[r²SCAN with HSE06 band edges] Ge₂SiO₆ (C2/c, #15), Al_Si, at the chemical potential limit most favorable to the defect (remark: further charges may be stable): formation energy with Fermi level in mid gap = 1.22 eV
[r²SCAN with HSE06 band edges] BiRuSe (P2₁/c, #14), V_Se, at the chemical potential limit most favorable to the defect: formation energy with Fermi level in mid gap = 3.12 eV
[r²SCAN+rVV10 with HSE06 band edges] indium monotelluride (InTe) (R3m, #160), O_Te, 3a (0, 0, 0.28), allowed μi giving the lowest defect ΔHf: formation energy with Fermi level in mid gap = 1.20 eV
[r²SCAN with HSE06 band edges] tetragonal scheelite BiVO4 (I41/a), O vacancy, in the growth that favours it most (remark: further charges may be stable): formation energy with Fermi level in mid gap = -0.47 eV
[r²SCAN+rVV10 with HSE06 band edges] barium telluride (BaTe) (P6₃/mmc, #194), Na_Ba, at the chemical potential limit most favorable to the defect (remark: further charges may be stable): formation energy with Fermi level in mid gap = 0.14 eV
[r²SCAN with HSE06 band edges] magnesium boron nitride (Mg₃BN₃) (P4/mmm, #123), S_N, growth environment most conducive to this defect, lattice site 1c (0.5, 0.5, 0) (remark: further charges may be stable): formation energy with Fermi level in mid gap = 0.84 eV
[r²SCAN+rVV10 with HSE06 band edges] Cd₄SeS₃ (Pmn2₁, #31), V_Se, at the chemical potential limit most favorable to the defect (remark: further charges may be stable): formation energy with Fermi level in mid gap = 1.26 eV
[r²SCAN+rVV10 with HSE06 band edges] ScInTe₃ (Cmc2₁, #36), Te_In, at the chemical potential limit most favorable to the defect: formation energy with Fermi level in mid gap = 1.16 eV